First-principles data

crystal	symmetry	functional	result
Y₄FeAs₄O	Pc	r²SCAN+rVV10	cell volume (40 atoms) 850.0 Å³
NaAlSi	P4/nmm	DFT (PBE)	volume of the unit cell 125.6 Å³; number of atoms in the cell 6; volume per atom 20.93 Å³
CdHgSSe	R3m	PET-OMat-S (machine-learned potential)	unit cell volume (hexagonal axes, 12 atoms) 341.2 Å³; volume per atom 28.43 Å³
ScGaAl2O6	P-3m1	PET-OMat-S (machine-learned potential)	volume of the conventional unit cell 102.6 Å³; number of atoms in the cell 10
K₂Pt₃Tl₅	P6/mmm	DFT (r2SCAN)	unit-cell volume (10 atoms) 362.3 Å³
CaBi₂	C2/m	r²SCAN+rVV10	unit cell volume (12 atoms) 403.9 Å³; volume per atom 33.66 Å³
V₃Si₄As₂	C222	PET-OMat-S (machine-learned potential)	unit cell volume 242.8 Å³; number of atoms in the cell 18
NbRuRhGa	F4̄3m	DFT (r2SCAN)	cell volume V 236.6 Å³; number of formula units Z 4
Sc₂Si₃Ge	R3̄m	DFT (LDA)	cell volume V (hexagonal axes) 284.0 Å³; number of formula units Z 3
chalcopyrite ZnGeP2	I-42d	SevenNet-l3i5+D3(BJ) (machine-learned potential)	cell volume V 315.8 Å³; number of formula units Z 4
CaGeF₆	R3̄	DFT (r2SCAN)	cell volume (hexagonal axes) 343.9 Å³; number of atoms in the cell 24; volume per atom 14.33 Å³
In₂O₃	C2/m	DFT (LDA)	volume of the conventional unit cell 259.8 Å³; number of atoms in the cell 20
Sr₂TeI₂	P3̄m1	r²SCAN+rVV10	conventional cell volume 210.8 Å³; number of atoms in the cell 5; volume per atom 42.17 Å³
Zn₂Al₂O₅	P6₃/mmc	SevenNet-l3i5 (machine-learned potential)	unit cell volume (Z = 2) 190.3 Å³; volume per atom 10.57 Å³
Nb4VCN4	P-6m2	DFT (r2SCAN)	conventional cell volume 105.5 Å³; number of formula units Z 1
Na₂Pd(SO₄)₂	P1̄	DFT (r2SCAN)	unit cell volume 176.9 Å³; number of formula units Z 1; volume per atom 13.61 Å³